With r²SCAN, we obtain for Cu5Sb2 [R-3m] a unit cell volume (hexagonal axes) of 376.1 Å³, a number of atoms in the cell of 21 and a volume per atom of 17.91 Å³. Calculations on Nb3W [P4/mmm] with r²SCAN yield a unit cell volume (Z = 3) of 208.6 Å³. Calculations on bromide of Millon's base (Hg2NBr) with r2SCAN+D4 yield a unit cell volume of 422.1 Å³, a number of atoms in the cell of 16 and a volume per atom of 26.38 Å³. Calculations on InB3N4 [Cm] with GFN1-xTB (tight binding) (remark: doubtful: it relaxed to a cell whose proportions differ from the given one's by over 8%) yield a unit cell volume (16 atoms) of 193.5 Å³ and a volume per atom of 12.09 Å³. Calculations on L12 Ni3Sn [Pm-3m] with OFR2 yield a unit cell volume (Z = 1) of 49.75 Å³. Calculations on Ti2CN [P4/mmm] with GGA-PBEsol yield a unit cell volume of 38.33 Å³, a number of atoms in the cell of 4 and a volume per atom of 9.582 Å³. With HSE, we obtain for CuGeP2 [I-42d] a unit cell volume (Z = 4) of 300.1 Å³ and a volume per atom of 18.76 Å³. With GGA-PBE, we obtain for LuGaSn [Imma] a unit cell volume of 279.7 Å³, a number of atoms in the cell of 12 and a volume per atom of 23.30 Å³. Calculations on FeAu7 [I4/mmm] with EAM (force field) yield a unit cell volume of 259.4 Å³, a number of formula units Z of 2 and a volume per atom of 16.21 Å³. With r²SCAN, we obtain for MgTiRuS4 [Imma] a unit cell volume (28 atoms) of 524.2 Å³. Calculations on copper(I) telluride [P43212] with PBEsol+U yield a unit cell volume (Z = 4) of 227.1 Å³. With r2SCAN+D4, we obtain for HfSb2O6 [P3] a unit cell volume of 122.0 Å³ and a number of formula units Z of 1. Calculations on In6NSb3As2 [Cm] with GGA-PBEsol yield a unit cell volume of 681.9 Å³, a number of formula units Z of 2 and a volume per atom of 28.41 Å³. Calculations on Nb3CoSb [P21/m] with PET-OMat-S (machine-learned potential) yield a unit cell volume (Z = 2) of 180.2 Å³. With HSE06+D3, we obtain for Hg3Al2Sn6I16Cl8 [P-1] a unit cell volume of 1260 Å³ and a number of formula units Z of 1. Calculations on RbTlSc2S4 [P-6m2] with TM yield a unit cell volume of 186.5 Å³ and a number of atoms in the cell of 8. Calculations on wurtzite ZnS [P63mc] with r²SCAN yield a unit cell volume of 77.84 Å³ and a number of formula units Z of 2. Calculations on TiSHI [R3m] with SevenNet-l3i5+D3(BJ) (machine-learned potential) yield a unit cell volume (hexagonal axes) of 204.1 Å³ and a number of formula units Z of 3. Calculations on SnPo [Fm-3m] with r2SCAN+rVV10 yield a unit cell volume of 269.8 Å³ and a number of formula units Z of 4. With r²SCAN, we obtain for NiGaSe2 [Fdd2] a unit cell volume of 668.2 Å³ and a number of formula units Z of 8. With GGA-PBEsol, we obtain for ScZrP2 [Fd-3m] a unit cell volume (64 atoms) of 1147 Å³ and a volume per atom of 17.93 Å³. Calculations on K2Fe4O7 [P-31m] with r2SCAN+U yield a unit cell volume of 161.3 Å³ and a number of formula units Z of 1. With GGA-PBEsol, we obtain for Sr2TaSnO6 [P4/mmm] a unit cell volume (Z = 1) of 135.5 Å³. With r²SCAN, we obtain for Cs2Li3I5 [C2/m] a unit cell volume (20 atoms) of 789.9 Å³. With GGA-PBEsol, we obtain for In5GaAlAs7 [R3m] a unit cell volume (hexagonal axes) of 898.3 Å³, a number of atoms in the cell of 42 and a volume per atom of 21.39 Å³. With r²SCAN, we obtain for Mg6AgAu5 [Cmmm] a unit cell volume of 421.4 Å³ and a number of atoms in the cell of 24. Calculations on EuRe4B4 [P42/n] with GGA-PBE yield a unit cell volume of 235.8 Å³ and a number of atoms in the cell of 18. Calculations on Fe2OsB3 [R32] with HISS yield a unit cell volume (hexagonal axes) of 154.6 Å³ and a number of atoms in the cell of 18. Calculations on TiSnWO7 [P21/c] with r2SCAN+rVV10 yield a unit cell volume (40 atoms) of 457.6 Å³. Calculations on ScNiAs [F-43m] with r²SCAN yield a unit cell volume of 194.4 Å³ and a number of atoms in the cell of 12. With SOGGA11, we obtain for MgSc3Ru6Ni2 [R3m] a unit cell volume (hexagonal axes, 36 atoms) of 569.2 Å³. Calculations on ScGe2SbTe5 [P3m1] with rev-vdW-DF2 yield a unit cell volume of 262.1 Å³ and a number of atoms in the cell of 9.